First-principles data

| crystal | symmetry | functional | net magnetic moment per f.u. [μB] |
|---|---|---|---|
| Hf3MnIr2 | Cmmm, no. 65 | r2SCAN | 0.00 |